Computed values

DFT (r2SCAN) run on CaCu4P2 (space group P42/mnm, no. 136) finished: volume = 14 Å³ per atom
GW (G₀W₀@r²SCAN) run on KLiMgSe2 (space group I-4m2, no. 119) finished: computed Eg = 4.3 eV
DFT (r2SCAN) run on SrIn (space group I4/mmm, no. 139) finished: stiffness coefficient c11 = 63.4 GPa, stiffness coefficient c12 = 10.4 GPa, stiffness coefficient c13 = 21.8 GPa, stiffness coefficient c33 = 47.0 GPa, stiffness coefficient c44 = 21.8 GPa, stiffness coefficient c66 = 21.6 GPa
hybrid DFT (HSE06) run on La3InO6 (space group Cmc21, no. 36) finished: computed Eg (direct) = 4.41 eV, computed band gap including spin-orbit coupling = 4.25 eV
DFT (r2SCAN) run on HoPS (space group Pnma, no. 62) finished: bulk modulus B = 89.6 GPa
DFT (r2SCAN) run on BaPt2Si4 (space group I4/mmm, no. 139) finished: electric field gradient Vzz at Ba = -2.67 ×10²¹ V/m², EFG asymmetry parameter η at the Ba site = 0.00, magnitude of CQ(Ba) = 15.3 MHz, highest NQR transition frequency for Ba = 7.63 MHz, electric field gradient Vzz at Si = 1.33 ×10²¹ V/m²
DFT (r2SCAN) run on Y7C2Sb3 (space group Cmmm, no. 65) finished: magnetic moment per atom = 0.0 μB per atom
DFT (r2SCAN) run on Y8Si11 (space group Imm2), dilute Zn solute (remark: it replaces Si; with a chemical potential of -0.2 eV for the replaced atom) finished: heat of solution ΔH_sol from the pure element = -0.41 eV
PET-OMAD-S (machine-learned potential) run on Sc3C2 (space group R-3c) finished: lowest ω_opt(Γ) (< 0 if imaginary) = 195.9 1/cm
optB88-vdW run on HfRhPtZn (space group I-4m2) finished: density of states N(E) averaged over approximately EF ± 0.4 eV = 0.297 states/eV per atom
DFT (r2SCAN) run on LaPt2B2C (space group I4/mmm, no. 139) finished: crystal density = 11.53 g cm⁻³, signed distance to the hull of all other phases (positive above) = 20 meV per atom, atomization energy per atom = 6.60 eV/atom, electronic DOS g(EF) = 0.34 per eV per atom
r²SCAN+rVV10 run on P4/mbm Mo3B2(100) on P63/mmc YCuO2(11-22) (remark: this method failed a lab check: work of separation) finished: separation work = 2.63 J/m2
DFT (r2SCAN) run on RuZnP (space group Pnma, no. 62) finished: bare intraband plasma frequency ħω_p = 3.92 eV, lowest principal unscreened plasma frequency = 2.78 eV, lowest-energy plasmon = 20.32 eV, αs (opaque sample) = 51 %, daylight transmittance of a 10 nm film = 23 %, energy width ΔE of the hyperbolic window = 0.00 eV
r²SCAN with HSE06 band edges run on LiTaO3 (space group Pnma, no. 62), point defect N_O, site 8d at 0.2 0.6 0.71 finished: number of unpaired electrons in the +3 charge state = 0.00, number of unpaired electrons in the +2 charge state = 1, number of unpaired electrons in the +1 charge state = 0.00, number of unpaired electrons in the 0 charge state = 1, number of unpaired electrons in the -1 charge state = 0.00
DFT (r2SCAN) run on Nb3Fe8Ga (space group P3m1, no. 156) finished: log-log slope of magnetic moment versus volume = 1.38, bulk modulus B = 160 GPa
hybrid DFT (HSE06) run on Ba2Cu2SeSF2 (space group P4mm, no. 99) finished: clamped-ion dielectric permittivity ε(∞) = 4.83, optical refractive index = 2.20, refractive index anisotropy (Δn) = 0.305, sub-bandgap reflectance = 0.140, αel = 21.1 Å³ per formula unit
DFT (r2SCAN) run on WSi2/Si(110), with Li segregated at the interface finished: interface energy per unit area = 1.46 J/m2
hybrid DFT (HSE06) run on Ni2CoCuIn8 (space group P422, no. 89), on the lattice of Ni2AgCuIn8 finished: computed Eg = 0.0 eV
r²SCAN+U run on NiMn(PO4)2 (space group P21/m, no. 11) finished: energy above the hull (EAH) = 48 meV per atom, crystal density = 3.95 g cm⁻³
DFT (r2SCAN) run on MgHfS2 (space group P63/mmc, no. 194) finished: bulk modulus = 114 GPa
DFT (r2SCAN) run on BaPdNpS3 (space group P21/m, no. 11) finished: nearest-neighbour bond length d(Pd–S) = 2.40 angstrom, nearest-neighbour bond length d(Np–S) = 2.67 angstrom, nearest-neighbour bond length d(Ba–S) = 3.21 angstrom
r²SCAN+rVV10 run on BiAl2O5 (space group P21) finished: formation enthalpy = -2.4 eV/atom
PET-OMat-S (machine-learned potential) run on MoAu2 (space group Cmcm, no. 63) finished: volume = 17 Å³ per atom
DD-r²SCANH+SOC run on rock-salt PbSe, +1% biaxial strain in the (110) plane (remark: doubtful: the gap is so narrow that the bands may be crossed or inverted) finished: computed Eg = 0.1 eV [experiment: unstrained PbSe (rocksalt, Fm-3m): band gap = 0.26 eV (direct)]